Calculated properties

## monoclinic BiGdO6Sr2 (space group P2_1/c)
r2SCAN results
heat capacity at constant volume (50 K): 48 J/(mol K)
heat capacity at constant volume (100 K): 110 J/(mol K)
heat capacity at constant volume (200 K): 179 J/(mol K)
heat capacity at constant volume (298 K): 210 J/(mol K)
heat capacity at constant volume (600 K): 238 J/(mol K)
heat capacity at constant volume (1000 K): 245 J/(mol K)

## MoO3 (space group P63/m)
r2SCAN results
heat capacity at constant volume (50 K): 12.8 J/(mol K)
heat capacity at constant volume (100 K): 33.2 J/(mol K)
heat capacity at constant volume (200 K): 58.4 J/(mol K)
heat capacity at constant volume (298 K): 72.0 J/(mol K)
heat capacity at constant volume (600 K): 89.6 J/(mol K)
heat capacity at constant volume (1000 K): 95.6 J/(mol K)
experimental value: MoO3 (orthorhombic, Pnma): heat capacity 75 J/(mol K) (298 K)

## triclinic Co3Mg2O8 (space group P-1)
r²SCAN+U results
heat capacity at constant volume (50 K): 13 J/(mol K)
heat capacity at constant volume (100 K): 57 J/(mol K)
heat capacity at constant volume (200 K): 160 J/(mol K)
heat capacity at constant volume (298 K): 225 J/(mol K)
heat capacity at constant volume (600 K): 292 J/(mol K)
heat capacity at constant volume (1000 K): 312 J/(mol K)

## cubic O7Pd2Sc2 (space group Fd-3m)
r2SCAN results
heat capacity at constant volume (50 K): 16 J/(mol K)
heat capacity at constant volume (100 K): 66 J/(mol K)
heat capacity at constant volume (200 K): 151 J/(mol K)
heat capacity at constant volume (298 K): 200 J/(mol K)
heat capacity at constant volume (600 K): 251 J/(mol K)
heat capacity at constant volume (1000 K): 265 J/(mol K)

## hexagonal CuNi (space group P6_3/mmc)
r2SCAN results
heat capacity at constant volume (50 K): 8.6 J/(mol K)
heat capacity at constant volume (100 K): 27.4 J/(mol K)
heat capacity at constant volume (200 K): 42.2 J/(mol K)
heat capacity at constant volume (298 K): 46.2 J/(mol K)
heat capacity at constant volume (600 K): 49.0 J/(mol K)
heat capacity at constant volume (1000 K): 49.6 J/(mol K)
experimental value: Cu0.5Ni0.5 (alloy, Fm-3m): heat capacity 24 J/(mol K) (nominal 50/50 alloy)

## orthorhombic CaO4Ru (space group Pbcn)
r2SCAN results
heat capacity at constant volume (50 K): 19.2 J/(mol K)
heat capacity at constant volume (100 K): 50.4 J/(mol K)
heat capacity at constant volume (200 K): 91.8 J/(mol K)
heat capacity at constant volume (298 K): 114.0 J/(mol K)
heat capacity at constant volume (600 K): 138.0 J/(mol K)
heat capacity at constant volume (1000 K): 145.2 J/(mol K)

## orthorhombic dicopper trioxide (Cu2O3) (space group Fdd2)
r2SCAN results
heat capacity at constant volume (50 K): 10.5 J/(mol K)
heat capacity at constant volume (100 K): 33.0 J/(mol K)
heat capacity at constant volume (200 K): 69.0 J/(mol K)
heat capacity at constant volume (298 K): 91.0 J/(mol K)
heat capacity at constant volume (600 K): 114.5 J/(mol K)
heat capacity at constant volume (1000 K): 121.0 J/(mol K)

## rhombohedral N2V3 (space group R-3c)
r2SCAN results
heat capacity at constant volume (50 K): 5.5 J/(mol K)
heat capacity at constant volume (100 K): 30.0 J/(mol K)
heat capacity at constant volume (200 K): 69.5 J/(mol K)
heat capacity at constant volume (298 K): 91.5 J/(mol K)
heat capacity at constant volume (600 K): 114.5 J/(mol K)
heat capacity at constant volume (1000 K): 121.0 J/(mol K)